r²SCAN predicts that tetragonal Al$_{5}$Be$_{20}$Co$_{4}$V (No. 82) has a conventional cell volume (60 atoms) of 541.8 Å³.
r²SCAN+rVV10 predicts that 2H-WSe$_{2}$ has a unit-cell volume of 124.0 Å³ and a number of atoms in the cell of 6.
PBE predicts that CsCl-type AgSc has a unit cell volume (2 atoms) of 40.72 Å³ and a volume per atom of 20.36 Å³.
EAM (force field) gives FeNi5 (P-3m1) a volume of the conventional unit cell (6 atoms) of 66.00 Å³ and a volume per atom of 11.00 Å³.
PBEsol predicts that orthorhombic NiCo$_{5}$ZrSi$_{6}$ (No. 35) has a volume of the conventional unit cell (26 atoms) of 305.7 Å³.
r²SCAN gives La2SiCl2 (P-3m1) a cell volume V of 152.8 Å³, a number of formula units Z of 1 and a volume per atom of 30.56 Å³.
r²SCAN predicts that rhombohedral PaBiLi$_{2}$O$_{6}$ (No. 148) has a unit-cell volume (hexagonal axes, Z = 3) of 375.3 Å³.
PBE+D3(BJ) predicts that trigonal Ga$_{2}$In$_{2}$SSe$_{3}$ (No. 156) has a unit cell volume of 209.6 Å³, a number of formula units Z of 1 and a volume per atom of 26.20 Å³.
PBEsol predicts that hexagonal MoTaN$_{2}$ (No. 187) has a volume of the unit cell (Z = 1) of 41.13 Å³.
r²SCAN gives rhombohedral GaPd$_{2}$La (No. 166) a cell volume V (hexagonal axes) of 248.8 Å³ and a number of formula units Z of 3.
r²SCAN predicts that hexagonal Mo$_{5}$Zn$_{2}$Mg$_{2}$N$_{9}$ (No. 187) has a unit cell volume (18 atoms) of 175.7 Å³.
HISS gives rhombohedral AlIn$_{3}$P$_{3}$Sb (No. 160) a unit-cell volume (hexagonal axes) of 624.0 Å³ and a number of atoms in the cell of 24.
PBEsol gives tetragonal AlGaNSb (No. 115) a unit cell volume of 146.0 Å³ and a number of formula units Z of 2.
PET-OMAD-S (machine-learned potential) predicts that trigonal Zn$_{2}$CdSe$_{2}$Te (No. 156) has a unit cell volume (Z = 1) of 156.2 Å³.
LDA predicts that InGaN2 (R3m) has a cell volume (hexagonal axes) of 158.6 Å³ and a number of formula units Z of 3.
BEEF-vdW predicts that CrB-type AlHf has a conventional cell volume of 151.8 Å³, a number of atoms in the cell of 8 and a volume per atom of 18.97 Å³.
PBE gives orthorhombic Ti$_{2}$V$_{2}$CN$_{3}$ (No. 25) a cell volume of 74.37 Å³, a number of atoms in the cell of 8 and a volume per atom of 9.297 Å³.
PBE predicts that TiO2 (P3121) has a unit cell volume of 171.8 Å³, a number of formula units Z of 3 and a volume per atom of 19.09 Å³.
r²SCANh gives monoclinic Ti$_{3}$ZrN$_{4}$O$_{2}$ (No. 8) a volume of the conventional unit cell of 230.0 Å³ and a number of atoms in the cell of 20.
PBEsol gives SrRuO3 (I4/mcm) a cell volume of 238.3 Å³ and a number of atoms in the cell of 20.
r²SCAN+rVV10 gives hexagonal Pd$_{2}$SbTe (No. 187) a volume of the unit cell of 83.84 Å³, a number of formula units Z of 1 and a volume per atom of 20.96 Å³.
HSE06 gives LiNbO3-type ZnGeO$_{3}$ a unit cell volume (hexagonal axes) of 283.8 Å³ and a number of atoms in the cell of 30.
PBE gives AgHgIn6 (P-6m2) a cell volume (8 atoms) of 204.2 Å³ and a volume per atom of 25.53 Å³.
PET-OMat-S (machine-learned potential) gives monoclinic Nb$_{3}$Ta$_{3}$PN$_{5}$ (No. 5) a unit-cell volume (Z = 2) of 285.8 Å³.